Formula; Method; Remark; Electron barrier [eV]; Hole barrier [eV]
tetragonal MoO2 (100)/rhombohedral B6P (10-11) stack; r2SCAN+rVV10 with HSE06 band edges; this method failed a lab check: a barrier's change between two metals on one substrate; 2.04; 1.16